At the MACE-MPA-0 (machine-learned potential) level, NiPd₂ZrSi₄ (Pm, No. 6) shows a unit-cell volume of 118.4 Å³, a number of atoms in the cell of 8 and a volume per atom of 14.80 Å³.
According to LDA, ZnCdHg2S3Se (Pmm2) has a conventional cell volume of 189.5 Å³, a number of atoms in the cell of 8 and a volume per atom of 23.69 Å³.
According to r²SCAN, Al₃Rb₂CsF₁₂ (R3̄m, No. 166) has a volume of the unit cell (hexagonal axes) of 818.6 Å³ and a number of formula units Z of 3.
At the SOGGA level, ZrSc₂Mg (P4/mmm, No. 123) shows a volume of the unit cell of 91.36 Å³ and a number of atoms in the cell of 4.